Simulation summary

We ran r2SCAN+rVV10 on Ni3GaP3 [Amm2] and found that its total magnetic moment per formula unit is 0.00 μB.

We ran DFT (r2SCAN) on K14LaTcSi4O20 [I-4] and found that its total magnetic moment per formula unit is 0.00 μB.

We ran DFT (r2SCAN) on CaMgAlPN4 [P3_1] and found that its total magnetic moment is 0.00 μB/formula unit.

We ran DFT (r2SCAN) on Sb2SiO5 [Cmc21] and found that its total spin moment per formula unit is 0.00 μB.

When CuMnO2 [P-1] is calculated with TPSS, the total spin moment is 0.00 μB/formula unit.

We ran r2SCAN+rVV10 on BAs [R-3m] and found that its magnetic moment is 0.00 μB/formula unit.

When Ba2Ni3N2 [Aea2] is calculated with DFT (PBEsol), the total magnetic moment per formula unit is 0.00 μB.

We ran r2SCAN+U on MgNiMnO4 [C2/c] and found that its net magnetic moment is 0.00 μB per formula unit.

When Fe2BiSbO8 [Immm] is calculated with DFT (PBEsol) (remark: not the ground state), the total magnetic moment per formula unit is 4.75 μB.

When HoGa2 [P6/mmm] is calculated with hybrid DFT (HSE06) (remark: 4f moments left out), the total magnetic moment per formula unit is 0.00 μB.

When TaSeS [R3m] is calculated with DFT (r2SCAN) (remark: the magnetic order is undecided), the total spin moment per formula unit is 0.28 μB.

We ran r2SCAN+rVV10 on CsK2P [P-3m1] and found that its net magnetic moment is 0.00 μB per formula unit.

We ran r2SCAN+U on CuCo2FeO5 [P21] (remark: the magnetic order is undecided) and found that its net magnetic moment is 2.33 μB per formula unit.

When CrCu7 [Fm-3m] is calculated with DFT (r2SCAN), the total spin moment is 4.26 μB/formula unit.

We ran r2SCAN+rVV10 on CsTeO3F [P2_1/c] and found that its magnetic moment is 0.00 μB/formula unit.

We ran r2SCAN+rVV10 on TlBiTe2 [R-3m] and found that its magnetic moment is 0.00 μB per formula unit.

We ran hybrid DFT (HSE06) on SrHfGeO5 [C2/c] and found that its net magnetic moment is 0.00 μB/formula unit.

When Th2PaP4 [I-42d] is calculated with DFT (r2SCAN), the net moment per formula unit is 0.8 μB.

We ran DFT (r2SCAN) on VRu6Si5 [Cmmm] and found that its net magnetic moment is 0.00 μB per formula unit.

We ran DFT (r2SCAN) on NbCoB [Pnma] (remark: the magnetic order is undecided) and found that its net moment is 0.4 μB/formula unit.

We ran r2SCAN+U on NbVF7 [R3] and found that its net magnetic moment is 3.00 μB per formula unit.

When Ti6GaSb [Amm2] is calculated with DFT (r2SCAN), the total magnetic moment is 0.00 μB per formula unit.

When SbICl8 [Cm] is calculated with optB86b-vdW, the net moment is 0.00 μB/formula unit.

When CuGa5S8 [P-4] is calculated with DFT (r2SCAN), the total spin moment is 0.00 μB per formula unit.